Computed values

Hf4Mn2Ir4NiPtAl4 [I-42m] / r²SCAN / D(E) averaged from about 0.4 eV below to about 0.4 eV above E_F 0.400 states/eV per atom
V4GeTe8 [F-43m] / HSE06 / magnetic moment 0.57 μB per atom
Zr5BN4(1 0 0) slab [I4/m], terminated by ZrN over ZrB and, on the other side, terminated by ZrN over ZrN, ZrN and ZrB / r²SCAN / averaged surface energy E_surf 2.03 J/m^2 / mean surface stress (f_xx + f_yy)/2 (tension positive) 1.2 N/m
P31c Si3N4(10-10) on P63mc AlN(11-20) / r2SCAN+rVV10 with HSE06 band edges / band offset VBM(Si3N4) − VBM(AlN) 0.70 eV / band offset CBM(Si3N4) − CBM(AlN) 1.20 eV
Cs2RuO2F4 [C2/m] / r²SCAN / hole effective mass along the b axis 17 m0 / hole eff. mass (a direction) 42 m0
Cs2CeTe3O12 [R-3m] / r²SCAN / principal EFG component V_zz at the Cs site -2.53 ×10²¹ V/m² / quadrupole asymmetry parameter for cesium 0.00 / unsigned quadrupole coupling constant (QCC) of Cs 0.210 MHz / position of the highest-frequency peak in the cesium NQR spectrum 0.045 MHz / principal EFG component V_zz at the Ce site -20.9 ×10²¹ V/m² / quadrupole asymmetry parameter for cerium 0.00
AuSi [C2/m] / r²SCAN / unscreened intraband plasma energy 2.22 eV / lowest principal unscreened plasma frequency 1.46 eV / ħω of the lowest plasmon 16.46 eV / interband absorption edge 0.55 eV / solar absorptance of an opaque sample 51 % / fraction of daylight transmitted by a 10-nm-thick film 17 %
Sc2Ir6B [Fm-3m] / r²SCAN / cell length a 8.011 Å / crystallographic density D_x 16.20 g/cm3 / average nearest-neighbour interatomic distance 2.243 Å / shortest nearest-neighbor distance 2.075 Å; vs measured: a = 7.965 Å (298 K)
Y5SeS5 [C2/m] / r²SCAN / elastic constant C44 30.1 GPa / elastic constant C55 63.3 GPa / elastic constant C66 30.9 GPa / elastic constant C15 -19.3 GPa / elastic constant C25 1.3 GPa / elastic constant C35 24.4 GPa
Ti2PtAl3 [Cmmm], +1.5% shear strain between [100] and [010] / TM / D(E) averaged from about 0.2 eV below to about 0.2 eV above E_F 0.672 states/eV per atom
MnPd6Ge [P4/mmm] / r²SCAN / elastic constant C11 197 GPa / elastic constant C12 153 GPa / elastic constant C13 154 GPa / elastic constant C33 195 GPa / elastic constant C44 72.5 GPa / elastic constant C66 67.9 GPa
Fe3Ge [Pm-3n] / r²SCAN / d ln μ/d ln V of the magnetic moment μ 0.61 / hydrostatic bulk modulus 154 GPa
NiPt2Zn [P4/mmm] / r²SCAN / incompressibility 213 GPa
cubic Laves phase MgCu2(110) on top of tetragonal AlGaAs2(100) [zincblende (110)] / r2SCAN+rVV10 (remark: this method failed a lab check: work of separation) / work of separation per unit area 1.71 J/m^2
ThPt2 [I4/mmm] / r²SCAN / DOS at the Fermi level 0.29 per eV per atom
FeAu3O6 [C2/m] / r2SCAN+U and HSE06 / ε_s 11.4
C14H14Zr [Cc] / r2SCAN+rVV10 / electron effective mass at 9° from [101] 1.8 m0 / electron effective mass at 3° from [10−1] 3.7 m0 / m_e*[010] 4.4 m0
Cu3TaSe2Te2 [Cmm2] / GGA-PBEsol / lowest q = 0 optical phonon frequency ν_opt (minus sign if imaginary) 64.55 cm-1 / orientation-averaged phonon thermal conductivity at room temperature 4.571 W/m·K / average κ_L at room temperature (isotopically pure) 4.624 W/m·K
LaMg6Ag4 [P-6m2] / r²SCAN / wavelength of the reflectance dip 490 nm / dip reflectance 55 %
La5Ge2Bi2 [Cmce] / r2SCAN+rVV10 / formation enthalpy -1.07 eV atom⁻¹
La8CoGa2 [C2/m] / r²SCAN / free-carrier plasma frequency 2.12 eV / rms band velocity at the Fermi level 2.57 ×10⁵ m/s / ρ·λ 29.9 ×10⁻¹⁶ Ω m² / lowest plasma frequency ω_p 1.72 eV / max. plasma freq. 2.40 eV / ρ_0λ along the best axis 23.5 ×10⁻¹⁶ Ω m²
Na3MoO4(IO3) [P-1] / r²SCAN / calculated direct gap E_g,dir with spin-orbit coupling included 4.34 eV
AcRe2O8Br [C2/m] / r²SCAN / hole effective mass at 2 degrees from the crystallographic a direction 24 m0 / hole effective mass along the b axis 45 m0
C28H12F2I2N4S12 [P-1] / r2SCAN+rVV10 / formation enthalpy 0.16 eV atom⁻¹